1. Hg4PbSiP4 in Amm2: DFT-PBEsol (remark: doubtful: the cell's symmetry or starting geometry may have kept it from a lower structure) unit cell volume (Z = 2) 465.3 Å³
2. Cd2P3I in C2/c: DFT (r2SCAN) unit cell volume (24 atoms) 581.2 Å³
3. Y3GaN4 in R-3m: SevenNet-0 (machine-learned potential) unit cell volume (hexagonal axes) 324.9 Å³, number of atoms in the cell 24
4. CaCdO2 in R-3m: DFT-PBEsol unit cell volume (hexagonal axes) 157.6 Å³, number of formula units Z 3, volume per atom 13.13 Å³
5. AlB7P6As2 in P3m1: DFT (r2SCAN) unit cell volume 207.5 Å³, number of atoms in the cell 16
6. MgZn2O3 in P63mc: DFT (r2SCAN) unit cell volume 142.2 Å³, number of atoms in the cell 12, volume per atom 11.85 Å³
7. EuZn2Sn2 in P21/m: DFT (r2SCAN) unit cell volume (Z = 2) 235.6 Å³
8. Mo2Pd3Au3 in Pmmn: DFT-PBEsol unit cell volume 247.4 Å³, number of atoms in the cell 16, volume per atom 15.46 Å³
9. Ga4PAs3 in Amm2: DFT (LDA) unit cell volume 344.9 Å³, number of formula units Z 2
10. Ir2CoAl in P4/mmm: DFT (r2SCAN) unit cell volume (Z = 1) 52.80 Å³
11. Y2MnCo2 in Cmce: DFT (r2SCAN) unit cell volume (Z = 4) 380.4 Å³
12. ZrNbNi2Ge2 in Pm: DFT-PBE unit cell volume (Z = 3) 272.3 Å³
13. ZrAg3 in P4/nmm: PET-MAD-S 1.6 (machine-learned potential) unit cell volume (8 atoms) 151.2 Å³
14. HfNbMo2N4 in P-3m1: MACE-MPA-0 (machine-learned potential) unit cell volume 171.7 Å³, number of atoms in the cell 16
15. Ga4SbAs3 in P-43m: DFT-PBEsol unit cell volume 192.9 Å³, number of formula units Z 1
16. jeppeite (potassium hexatitanate): DFT (LDA) unit cell volume 510.7 Å³, number of formula units Z 2
17. Ga2GeS in I-42d: DFT-PBEsol unit cell volume (Z = 4) 355.6 Å³
18. CoNiCuSn2 in P3m1: HSE12s+SOC (remark: doubtful: the cell isn't fully relaxed) unit cell volume 82.11 Å³, number of formula units Z 1
19. SnSi3Ge3C in Cm: PET-MAD-S 1.6 (machine-learned potential) unit cell volume (16 atoms) 314.7 Å³, volume per atom 19.67 Å³
20. titanium in P6/mmm: EAM (force field) unit cell volume (3 atoms) 54.32 Å³
21. HfPtSSe3 in P3m1: DFT (LDA) unit cell volume (6 atoms) 127.8 Å³
22. Sr2Pd4BiSb3 in P-4m2: DFT (r2SCAN) unit cell volume (Z = 1) 239.4 Å³
23. Sn4PtS3Se7 in Cm: rVV10 unit cell volume (30 atoms) 751.4 Å³
24. InBi in P-6m2: DFT-PBEsol unit cell volume 57.20 Å³, number of atoms in the cell 2
25. WIrCu4 in F-43m: AM05 unit cell volume 289.0 Å³, number of atoms in the cell 24
26. LiBeBO3 in P21/c: r²SCAN+rVV10 unit cell volume (Z = 4) 194.2 Å³
27. EuSrSb2As2 in Pm: DFT (r2SCAN) unit cell volume 168.1 Å³, number of atoms in the cell 6, volume per atom 28.02 Å³
28. Ge2SeS in Pmn21: r²SCAN+rVV10 unit cell volume 179.1 Å³, number of formula units Z 2, volume per atom 22.39 Å³
29. CaAl2C2 in P-3m1: MACE-MPA-0 (machine-learned potential) unit cell volume 65.36 Å³, number of formula units Z 1
30. MgZr3O in Cmcm: DFT-PBEsol unit cell volume (20 atoms) 361.1 Å³
31. HfTaVN3 in P3m1: PET-OMat-S (machine-learned potential) unit cell volume (6 atoms) 62.86 Å³
32. InGaSb2 in R-3m: DFT (LDA) unit cell volume (hexagonal axes, 12 atoms) 297.8 Å³